DFT results

## LiLa3B2O8 (P-3m1)
r²SCAN results
m_h* (ab plane): 4.4 m_e
c-axis hole mass m_h,c: 1.7 m_e

## CdIn₄P₄Se (No. 160)
r²SCAN results
refractive index n_⊥ for polarisation normal to c: 3.018
refractive index for polarisation parallel to the c-axis: 3.017

## Au3O2(CO3)2 (P21/c)
r²SCAN results
mean Au Bader volume: 18.9 Å³
mean C Bader volume: 3.4 Å³
mean O Bader volume: 14.2 Å³

## Kr (No. 225), under an applied pressure of 4 GPa
HSE06+D3 results
electron band mass: 0.38 m_e
observed: Kr (solid, Fm-3m) at ambient pressure: electron mass 0.5 m_e (from Wannier series of methyl iodide impurity, impurity absorption spectra)

## vanadium chromium iron silicide VCrFeSi (No. 216)
r²SCAN results
average Bader charge of V: 0.89 e
average Bader charge of Cr: 0.18 e
average Bader charge of Fe: -0.55 e
average Bader charge of Si: -0.51 e

## indium vanadium oxide InVO₄ (No. 63), neutral Vac_O defect, at (0, 0.25, 0.05), Wyckoff 8f, μ_O at the O-rich limit
r²SCAN results
defect formation enthalpy ΔH_f: 4.6 eV

## mercury vanadium oxide HgVO₃ (No. 2), T/K = 300
r²SCAN+rVV10 results
cubic-to-harmonic force ratio in percent at classical thermal displacements: 16
percent of heat-carrying phonon scattering due to four-phonon processes: 19
percentage contribution of tunneling to thermal conductivity: 10

## intermetallic CoPd₃Cu (No. 12)
r²SCAN results
net magnetic moment μ: 0.6 μ_B/atom

## Bi2HfO4S (P4/mmm), neutral Bi vacancy, Bi-rich
r²SCAN results
defect formation enthalpy ΔH_f: 3.2 eV

## Bi12MnO20 (C2)
r²SCAN+U results
volume scaling exponent of the magnetic moment: 0.13
modulus of hydrostatic compression: 55.0 GPa

## CaLaSeS (No. 160)
r²SCAN+rVV10 results
sulfur 3p band centre (filled states only, Fermi level at zero): -4.58 eV

## intermetallic NbIrGa (No. 187)
r²SCAN results
mean Nb Bader volume: 13.3 Å³
mean Ir Bader volume: 19.8 Å³
mean Ga Bader volume: 13.2 Å³